Calculated properties

Crystal  Symmetry  Functional  Volume of the unit cell [Å³]  Number of formula units Z
Li-Ti-Pt-Al compound LiTiPtAl  P4/nmm  PBEsol  118.1  2